First-principles data

| Formula | Symmetry | System | Functional | Remark | Result |
|---|---|---|---|---|---|
| Cl8Fe2KNi | C2/m, no. 12 | - | r²SCAN+U+rVV10 | - | quadrupole coupling size (Ni) 7.83 MHz; highest NQR line (Ni) 3.93 MHz; field gradient Vzz (Fe) 11.4 ×10²¹ V/m²; field gradient's asymmetry (Fe) 0.37 |
| Al6CoGa2 | P-62m, no. 189 | - | r²SCAN, harmonic | - | top of the phonon spectrum by r2SCAN 346 cm⁻¹; lowest phonon among the waves that double the cell (negative if imaginary) by r2SCAN 49 cm⁻¹; ratio of the lowest phonon gap's upper edge to its lower (1 if there is no gap) by r2SCAN 1; harmonic heat capacity per volume at 298 K by r2SCAN 2.407 MJ/(m³·K) |
| C12H16AgBF4N4O2 | P-4, no. 81 | - | HSE06 | - | calculated least direct gap 6.60 eV; calculated band gap with spin-orbit coupling 6.53 eV |
| O5Sn2Zn | Cmcm, no. 63 | H interstitial defect (H_i), in the growth that favours it most | r²SCAN with HSE06 band edges | - | formation energy with Fermi level at valence band top (charge +1) -2.02 eV; formation energy with Fermi level at valence band top (charge 0) 0.69 eV |
| AgBi3Pd12 | P4/mmm, no. 123 | - | r2SCAN | - | resistivity times mean free path along worst axis 46.3 ×10⁻¹⁶ Ω m² |
| CoMnRhTi | F-43m, no. 216 | - | r2SCAN | - | permittivity at 633 nm (ε1) 25; permittivity at 633 nm (ε2) 31 |
| Zn4(P2S6)3 | C2/m | F on S's site, site 8j at 0.08 0.35 0.34 | HSE06 | - | transition level above valence band (+1/-1) 1.87 eV; transition level below conduction band (+1/-1) 0.90 eV |
| Ba3NbO9TaZn | P3m1, no. 156 | - | PBEsol | - | energy of formation -2.91 eV per atom |
| Mg2NiPt | Fm-3m, no. 225 | - | r2SCAN | - | interband ε2 (0.5 eV) 165; interband ε2 (0.75 eV) 76; interband ε2 (1 eV) 37; interband ε2 (1.25 eV) 31; interband ε2 (1.5 eV) 23; interband ε2 (2 eV) 15 |
| RbAu4In6 | P-6m2 | - | r2SCAN | - | nearest neighbours (Au–In) 2.84 Å; nearest neighbours (Rb–In) 3.59 Å |
| HfNi2Sb2Zn | I-42d, no. 122 | - | r2SCAN | - | colour CIELAB (L*) 75; colour CIELAB (a*) -2; colour CIELAB (b*) 1; colour CIELAB (C*) 2 |
| Fe2P2O7 (ferrous pyrophosphate) | P-1, no. 2 | - | r²SCAN+U | has imaginary modes | most imaginary phonon frequency -45 cm-1; highest phonon frequency 1218 cm-1; highest longitudinal phonon frequency at gamma 1209 cm-1 |